r2SCAN+rVV10 shifted to the HSE06 gap gives Cd(H2PO3)2·H2O in P-1 a refractive index n (λ → ∞) of 1.60, an optical permittivity ε_opt of 2.56, a refractive index at a wavelength of 589 nm of 1.61, a Δn(λ → ∞) of 0.060, a birefringence (λ = 589 nm) of 0.060 and a V_d of 69. DFT (PBEsol) predicts that IrKS2 in P63/mmc has a cell volume per atom of 19.5 Å3/atom. r2SCAN+rVV10 predicts that C16H12N8S2 in P-1 has a zz component of the S electric-field-gradient tensor in its principal axis system of 15.5 ×10²¹ V/m², a sulfur electric field gradient (EFG) asymmetry parameter of 0.63, a size of the S NMR quadrupolar coupling C_Q of 26.0 MHz and a maximum sulfur nuclear quadrupole resonance (NQR) frequency of 13.8 MHz. DFT (PBEsol) predicts that WTa7 in Cmmm (-1% uniaxial strain along [100]) has a cell volume per atom of 17.3 Å3/atom. r2SCAN+U gives Co2AlO4 in Imma a √⟨u²⟩ per Cartesian component for Co at 298 K of 0.057 angstrom, a √⟨u²⟩ per Cartesian component for Al at 298 K of 0.058 angstrom and a √⟨u²⟩ per Cartesian component for O at 298 K of 0.063 angstrom. hybrid DFT (HSE06) gives GaSiO3 in P-31m an optical permittivity ε_opt of 3.21, a refractive index of 1.79, a birefringence Δn of 0.052, a below-bandgap Fresnel reflectance of 0.081 and an optical polarizability of 5.79 Å³ per formula unit. DFT (r2SCAN) predicts that Pt4NiCo4 in I4/mmm has a bulk modulus of 233 GPa. r2SCAN+rVV10 gives C3H16N2O8P2 in C2/c an electron effective mass of 0.79 m0. r2SCAN+rVV10 shifted to the HSE06 gap predicts that C10H12Se4 in P21/c has a lowest photon energy with direct absorption coefficient α_dir ≥ 1 μm⁻¹ of 3.96 eV, a calculated onset energy in excess of the band gap E_g of 0.04 eV, a lowest photon energy with direct absorption coefficient α_dir ≥ 10 μm⁻¹ of 4.60 eV, a 589 nm absorption coefficient due to k-conserving transitions of 0.00 per μm and an ideal solar cell efficiency η (thickness L = 0.5 μm, direct absorption) of 0.0 %. DFT (r2SCAN) predicts that In2Cu3Ba in Cmcm has an E_form of -0.16 eV atom⁻¹. hybrid DFT (HSE06) gives Ca2ZnSbN in P4/mmm a calculated fundamental gap including spin–orbit effects of 0.00 eV. WC predicts that AgLaF4 in P4/mmm has a cell volume per atom of 15.7 Å3/atom.